Calculated properties

r²SCAN gives Pd12Pt3Au in P4/mmm a shortest Pd–Pd distance of 2.76 Å, a shortest Pd–Pt bond length of 2.76 Å and a shortest Pd–Au bond length of 2.78 Å.